Q: What does r2SCAN+rVV10 give for defect chalcopyrite zinc gallium selenide [I-4]?
A: The enthalpy of formation is -0.76 eV/atom.

Q: What does r2SCAN give for triclinic rubidium potassium sodium oxide RbK₆NaO [P1]?
A: The enthalpy of formation is -0.38 eV/atom.

Task: estimate the r2SCAN result for orthorhombic intermetallic TiCoSn [Pnma].
Answer: enthalpy of formation -0.25 eV/atom

Q: What does r2SCAN+SOC give for rhombohedral calcium lanthanum nitride Ca₂LaN₂ [R-3m]?
A: The enthalpy of formation is -1.13 eV/atom.

Task: estimate the rev-vdW-DF2 result for triclinic Hg₆As₃PCl₄ [P1].
Answer: enthalpy of formation -0.31 eV/atom

Task: estimate the r2SCAN result for tetragonal intermetallic HfTaFe₂ [P4/mmm].
Answer: enthalpy of formation -0.09 eV/atom

Q: What does r2SCAN give for rhombohedral ordered Mg₀.₈Cd₀.₂S [R3m]?
A: The enthalpy of formation is -1.48 eV/atom.

As measured, YBi (NaCl type, Fm-3m) has a formation enthalpy of -44 kcal/mol.
Q: What does r2SCAN+rVV10 give for YBi [P63/mmc]?
A: The enthalpy of formation is -1.08 eV/atom.

Task: estimate the r2SCAN result for SrPdCu4 [P-6m2].
Answer: enthalpy of formation -0.20 eV/atom

Task: estimate the r2SCAN result for cubic intermetallic La₄IrZn [F-43m].
Answer: enthalpy of formation -0.46 eV/atom

In the lab, Mn7SiO12 (I41/acd) shows a formation enthalpy of -4260 kJ/mol (braunite, 298.15 K).
Task: estimate the optB88-vdW result for Mn7SiO12 [I41/acd].
Answer: enthalpy of formation -2.04 eV/atom

Task: estimate the r2SCAN result for Nb7Au [P4/mmm].
Answer: enthalpy of formation -0.08 eV/atom

Q: What does r2SCAN give for tetragonal hafnium titanium nitride Hf₂TiN₃ [I4/mmm]?
A: The enthalpy of formation is -1.90 eV/atom.

Task: estimate the PBEsol result for hexagonal titanium rhenium carbide TiReC₂ [P6₃/mmc].
Answer: enthalpy of formation -0.32 eV/atom

Q: What does r2SCAN give for CsCuTe [P63/mmc]?
A: The enthalpy of formation is -0.70 eV/atom.

Experiment gives Sb2O5 (C2/c) a formation enthalpy of -971.9 kJ/mol (298 K).
Task: estimate the HSEsol result for monoclinic antimony(V) oxide [C2/c].
Answer: enthalpy of formation -1.34 eV/atom

Q: What does PBEsol give for monoclinic V₂Cu₄RbCsS₈ [Pm]?
A: The enthalpy of formation is -0.88 eV/atom.

Experimentally, K2WO4 (C2/m) has a formation enthalpy of -2.339 eV/atom (monoclinic).
Task: estimate the BEEF-vdW, with its ensemble's spread result for monoclinic dipotassium tungstate [C2/m].
Answer: enthalpy of formation -2.29 eV/atom

Task: estimate the r2SCAN+D3(BJ)-ATM+SOC result for tetragonal Na₂SCl₄IBr [I4].
Answer: enthalpy of formation -1.02 eV/atom

Q: What does SCAN+rVV10 give for monoclinic Ge₂BiO₃ [C2/m] (remark: doubtful: it includes the strain energy of another functional's geometry)?
A: The enthalpy of formation is -1.06 eV/atom.

Task: estimate the TM result for CaLa2RhS4O2 [P-1] (remark: doubtful: it includes the strain energy of another functional's geometry).
Answer: enthalpy of formation -2.01 eV/atom

Task: estimate the r2SCAN result for rhombohedral rubidium erbium oxide RbErO₂ [R-3m].
Answer: enthalpy of formation -3.01 eV/atom

Q: What does SevenNet-0 (machine-learned potential) give for orthorhombic intermetallic Ti₂Ta₃V₃ [Immm]?
A: The enthalpy of formation is -0.01 eV/atom.

Task: estimate the r2SCAN result for rhombohedral ordered FeGe₀.₂Si₀.₈ [R-3m].
Answer: enthalpy of formation -0.13 eV/atom